Ag₂MoBr₆ in R3̄, rhombohedral, 2D sheet, layer count 2 / r²SCAN+rVV10 / near-Fermi-level density of states (DOS, window half-width ≈ 0.2 eV): 0.610 states/eV per atom / spin polarisation near the Fermi level: 93.84 % / largest atomic spin magnetic moment: 1.967 Bohr magnetons